Calculations on Ba2Pt2InSn3 (Cm) with r2SCAN yield an electrons per atom (filled shells, In 5p) of 2.3, a band centre from the Fermi level (filled shells, In 5p) of -2.79 eV, an electrons per atom (filled shells, Sn 5s) of 1.6, a band centre from the Fermi level (filled shells, Sn 5s) of -7.30 eV, an electrons per atom (filled shells, Sn 5p) of 3.0 and a band centre from the Fermi level (filled shells, Sn 5p) of -2.87 eV.

With r2SCAN, we obtain for TlCdIrH6 (P312, #149) an electrons per atom (filled shells, Tl 6p) of 0.9, a band centre from the valence band top (filled shells, Tl 6p) of -3.12 eV, an electrons per atom (filled shells, H 1s) of 1.2 and a band centre from the valence band top (filled shells, H 1s) of -3.39 eV.

Calculations on MgGeF6·6H2O (P21/c) with r²SCAN+rVV10 yield an electrons per atom (filled shells, H 1s) of 0.3, a band centre from the valence band top (filled shells, H 1s) of -6.00 eV, an electrons per atom (filled shells, F 2p) of 5.6 and a band centre from the valence band top (filled shells, F 2p) of -2.77 eV.

With r²SCAN+U+rVV10, we obtain for C6H20CuNiO16 (P-1) an electrons per atom (filled shells, Cu 3d) of 9.2, a band centre from the valence band top (filled shells, Cu 3d) of -1.94 eV, an electrons per atom (filled shells, Ni 3d) of 8.2, a band centre from the valence band top (filled shells, Ni 3d) of -3.03 eV, an electrons per atom (filled shells, H 1s) of 0.4 and a band centre from the valence band top (filled shells, H 1s) of -7.36 eV.

Calculations on Pu2Br2F3 (C2/m, #12) with r²SCAN+U yield an electrons per atom (filled shells, Pu 6d) of 1.0, a band centre from the valence band top (filled shells, Pu 6d) of -5.68 eV, an electrons per atom (filled shells, Pu 5f) of 5.5, a band centre from the valence band top (filled shells, Pu 5f) of -0.98 eV, an electrons per atom (filled shells, Br 4p) of 5.2 and a band centre from the valence band top (filled shells, Br 4p) of -4.18 eV.

Calculations on UPd2Tl2S4 (C2/m, #12) with r2SCAN yield an electrons per atom (filled shells, U 5f) of 2.9, a band centre from the Fermi level (filled shells, U 5f) of -1.28 eV, an electrons per atom (filled shells, S 3p) of 4.4 and a band centre from the Fermi level (filled shells, S 3p) of -3.51 eV.

Calculations on BiAuS2 (P1) with r²SCAN+rVV10 yield an electrons per atom (filled shells, Bi 6s) of 1.9, a band centre from the valence band top (filled shells, Bi 6s) of -10.21 eV, an electrons per atom (filled shells, Bi 6p) of 2.3, an electrons per atom (filled shells, Au 5d) of 9.5, a band centre from the valence band top (filled shells, Au 5d) of -3.06 eV and an electrons per atom (filled shells, S 3p) of 4.6.

Calculations on PuAgCa2O6 (C2/m, #12) with r²SCAN+U yield an electrons per atom (filled shells, O 2p) of 4.8 and a band centre from the valence band top (filled shells, O 2p) of -3.37 eV.